According to HSE06 hybrid DFT, PbNiOsO6 [P312] has a calculated band gap of 0.11 eV.